First-principles data

intermetallic Au3In2Sn (P2_1/m, #11)
functional: r2SCAN
ρλ along the worst axis: 14.1 ×10⁻¹⁶ Ω m²

FeSbS (P21/c), N on S's site
functional: r2SCAN with HSE06 band edges
remark: further charges may be stable
full width at half maximum of the emission band at 300 K for hole capture at charge -1: 0.24 eV

tetrahydroxydiboron (H4B2O4) (P2_1/c, #14)
functional: r2SCAN
length of lattice vector a: 7.404 Å
lattice parameter b: 7.637 Å
lattice constant c: 7.079 Å
lattice angle β: 116.42 °

intermetallic ZrIr2Cu (P4/mmm, #123)
functional: PET-OMat-S (machine-learned potential)
softest optical mode frequency at q = 0 (negative if unstable): 107.5 cm^-1

CaNi2Si (R-3m)
functional: r2SCAN
principal EFG component V_zz at the Ca site: -4.22 ×10²¹ V/m²
EFG asymmetry parameter η at the Ca site: 0.00
magnitude of e²qQ/h at the Ca site: 4.16 MHz
frequency of the uppermost Ca NQR line: 0.892 MHz
principal EFG component V_zz at the Ni site: 4.64 ×10²¹ V/m²
EFG asymmetry parameter η at the Ni site: 0.00

Ru3CuAl6 (Amm2)
functional: MACE-MPA-0 (machine-learned potential)
compression modulus: 165 GPa

intermetallic Mg2HfGa5 (I4/mmm, #139)
functional: HSE06
theoretical electronic band gap: 0.00 eV

strontium copper germanide (Sr3Cu4Ge4) (Immm, #71)
functional: r2SCAN
density of states at the Fermi level: 0.40 per eV per atom

orthorhombic calcium zirconate (Pnma, #62)
functional: r2SCAN
dE_g/dP: 13.4 meV/GPa
theoretical dE_g/d ln V: -2.18 eV
theoretical hydrostatic deformation potential of the lowest direct gap (dE/d ln V): -2.18 eV
inverse volume compressibility: 163 GPa
experimental value: bulk modulus = 154 GPa (GdFeO3-type perovskite, isothermal, from high-pressure compression)

ditantalum silicide (Ta2Si) (I4/mcm, #140)
functional: r2SCAN
reflectance at 450 nm: 51 %
reflectance at 550 nm: 51 %
reflectance at 633 nm: 50 %
reflectance at 650 nm: 50 %

calcium heptafluorotantalate (CaTaF7) (P2_1/m, #11)
functional: r2SCAN
Fröhlich coupling constant α for holes: 11.4
average energy of the polar longitudinal-optic modes: 50 meV

C8H22MnSi2 (P-1, #2)
functional: r2SCAN+rVV10
m_e* (DOS): 6.2 m_0
300 K effective density of conduction-band states N_C: 3.9e+20 cm⁻³
E(next same-spin CB) − E(lowest CB): 0.08 eV
hole effective mass m_h*: 13 m_0
m_h* (DOS): 8.9 m_0
effective density of states at the valence band edge at 300 K: 6.6e+20 cm⁻³